We ran r2SCAN+rVV10 on tetragonal AgAuGa2Te4 in I-4 and found that its G-modulus is 19 GPa and its E is 51 GPa.
When monoclinic Ca5MgCu4 in C2/m is calculated with r2SCAN, the plasma energy ħω_p is 3.88 eV, the RMS Fermi velocity is 5.04 ×10⁵ m/s, the electrical resistivity times electron MFP is 17.6 ×10⁻¹⁶ Ω m², the plasma frequency along the direction where it is lowest is 3.28 eV, the ħω_p (max) is 4.42 eV and the resistivity scaling figure of merit ρλ for the best axis is 14.1 ×10⁻¹⁶ Ω m².
When MoSe2 in P-6m2 is calculated with r2SCAN+rVV10 shifted to the HSE06 gap, the calculated optical absorption onset relative to E_g is 0.36 eV, the photon energy hν at the 10 per micron onset of direct absorption is 1.96 eV, the linear absorption coefficient (direct transitions, 589 nm) is 14 per μm and the ideal solar cell efficiency for a 0.5 μm thick absorber with direct absorption only is 19.9 %.
When TiCo4Ge3 in I4/mmm (+2.4% biaxial strain in the (001) plane) is calculated with PET-OMat-S (machine-learned potential), the strain-induced change in total energy is 6.801 meV/atom and the ⟨σ_∥⟩ (tension positive) is 3.961 GPa.
We ran r2SCAN on a vacancy–N defect pair (V_Mg–N_O) in B1 magnesium oxide (remark: N_O–v_Mg(+5) may not be converged; N_O–v_Mg can rearrange into a lower defect) and found that its metastable charge-state transition level (+4/+5) referenced to the VBM is -0.30 eV.
We ran r2SCAN on cubic CaLaAuIn in F-43m and found that its minimum optical phonon frequency ω_min at the Γ point (imaginary modes negative) is 40.95 cm⁻¹, its total EPC strength λ is 0.963 and its electron mean free path at 300 K is 3.119 nm.
We ran r2SCAN on La2Ni9Ga in Cmmm and found that its average QTAIM charge of La is 1.43 e, its average QTAIM charge of Ni is -0.32 e and its average QTAIM charge of Ga is 0.05 e.
We ran r2SCAN+rVV10 on triclinic ordered SnSe1.5S0.5(-111) surface in P-1 (outermost layer Se, subsurface S) and found that its outward displacement of the outermost Se atoms relative to the slab centre is -0.05 Å.
We ran r2SCAN on tetragonal La2MgCu2 in P4/mbm and found that its formation enthalpy is -0.2 eV/atom.
We ran r2SCAN on tetragonal ZrNb2 in I4/mmm and found that its electronic density of states at the Fermi level N(E_F) is 1.36 per eV per atom.
We ran r2SCAN on tetragonal Ti2Ni2GaSb in I-42d and found that its electronic part of the relative permittivity (ε_el) is 21.5, its ionic dielectric constant is 7.00, its refractive index is 4.64, its birefringence is 0.002, its sub-bandgap reflectance is 0.416 and its α_el is 20.1 Å³ per formula unit.
When cubic Sc4ON3 in Pm-3m is calculated with r2SCAN, the minimum principal-axis plasma energy ħω_p,min is 4.54 eV, the E_p,mid/E_p,max of the three principal plasma energies is 1, the solar absorptance of a flat surface is 51 %, the T_vis (daylight, 200 nm thick film) is 43 %, the LSPR quality factor −ε′/ε″ (λ = 555 nm) is 0.00 and the reflectance at 555 nm is 7 %.
When antisite Se on the Mo sublattice (Se_Mo) in 2H-molybdenum sulfide selenide (Δμ at the growth limit of lowest defect ΔH_f) is calculated with r2SCAN+rVV10 with HSE06 band edges (remark: further charges may be stable), the E_f(q = +2, E_F = E_VBM) is 4.12 eV, the E_f(q = +1, E_F = E_VBM) is 3.82 eV, the E_f(q = 0, E_F = E_VBM) is 3.62 eV, the E_f(q = -1, E_F = E_VBM) is 4.33 eV and the E_f(q = -2, E_F = E_VBM) is 5.60 eV.
We ran r2SCAN on hexagonal Sc2Cu3Al in P6_3/mmc and found that its C_abs/V of a small sphere in water (400–700 nm) is 24 μm²/μm³ and its C_abs/V of a small sphere in water (700–1350 nm) is 5.1 μm²/μm³.
We ran r2SCAN on BiPd2F11 in I4/mcm and found that its G-modulus is 38.6 GPa, its E is 101 GPa, its Poisson's ratio ν is 0.30, its calculated density is 5.30 g cm⁻³, its bulk modulus B is 85.1 GPa and its universal anisotropy factor A_U is 0.61.
When a neutral Au self-interstitial (Au_i) in triclinic Au5Ag4Zn4 in P-1 (26-atom supercell) is calculated with HISS (remark: doubtful: the cell, or its vacuum, may be too small for this result), the electronic DOS in a window of about ±0.4 eV centered on the Fermi energy is 0.208 states/eV per atom.